Simulation summary

HSE06 gives orthorhombic NbMoSi (No. 69) a unit cell volume of 362.8 Å³ and a number of formula units Z of 8.
r2SCAN gives monoclinic In2AlGa3As4P2 (No. 8) a unit cell volume (24 atoms) of 570.5 Å³.
r2SCAN gives beta-SnB4O7 a unit cell volume (24 atoms) of 205.0 Å³ and a volume per atom of 8.540 Å³.
r2SCAN predicts that tetragonal Ti2SnSiO8 (No. 119) has a unit cell volume of 259.0 Å³ and a number of formula units Z of 2.